When AlRb5O4 [P2_1/c] (temperature: 300, mass of: Rb, mass: 204.4) is calculated with Boltzmann equation in r2SCAN, with Rb's mass set to 204.4, the share of κ_lat due to interband phonon tunnelling at 300 K (r2SCAN, Boltzmann equation, mass substitution on one element) is 44.18 %, the four-phonon contribution to the total scattering rate of heat-carrying phonons at 300 K with one element's mass modified (BTE, r2SCAN) is 15.0 %, the phonon mean free path at 50% cumulative lattice thermal conductivity at 300 K (BTE, r2SCAN, one element's mass changed) is 4.0 nm, the BTE-calculated LTC along the a axis at 300 K using r2SCAN with one element assigned a different mass is 0.42 W/m·K, the b-direction κph at 300 K from the Peierls–Boltzmann equation at the r²SCAN level, with one element assigned a different atomic mass is 0.45 W/m·K and the lattice thermal conductivity along the c axis at 300 K (BTE, r2SCAN, one element's mass modified) is 0.43 W/m·K.
We ran Boltzmann equation in r2SCAN, with Se's mass set to 32 on ZnMg3Se4 [P-43m] (temperature: 300, mass of: Se, mass: 32.0) and found that its share of κ_lat due to interband phonon tunnelling at 300 K (r2SCAN, Boltzmann equation, mass substitution on one element) is 1.51 %, its four-phonon contribution to the total scattering rate of heat-carrying phonons at 300 K with one element's mass modified (BTE, r2SCAN) is 10.1 %, its phonon mean free path at 50% cumulative lattice thermal conductivity at 300 K (BTE, r2SCAN, one element's mass changed) is 92.0 nm, its BTE-calculated LTC along the a axis at 300 K using r2SCAN with one element assigned a different mass is 13.21 W/m·K, its b-direction κph at 300 K from the Peierls–Boltzmann equation at the r²SCAN level, with one element assigned a different atomic mass is 13.21 W/m·K and its lattice thermal conductivity along the c axis at 300 K (BTE, r2SCAN, one element's mass modified) is 13.21 W/m·K.
When grossite (Al4CaO7) (temperature: 300, mass of: Al, mass: 69.7) is calculated with Boltzmann equation in r2SCAN, with Al's mass set to 69.7, the share of κ_lat due to interband phonon tunnelling at 300 K (r2SCAN, Boltzmann equation, mass substitution on one element) is 5.90 %, the four-phonon contribution to the total scattering rate of heat-carrying phonons at 300 K with one element's mass modified (BTE, r2SCAN) is 6.1 %, the phonon mean free path at 50% cumulative lattice thermal conductivity at 300 K (BTE, r2SCAN, one element's mass changed) is 39.4 nm, the BTE-calculated LTC along the a axis at 300 K using r2SCAN with one element assigned a different mass is 7.53 W/m·K, the b-direction κph at 300 K from the Peierls–Boltzmann equation at the r²SCAN level, with one element assigned a different atomic mass is 7.06 W/m·K and the lattice thermal conductivity along the c axis at 300 K (BTE, r2SCAN, one element's mass modified) is 10.39 W/m·K.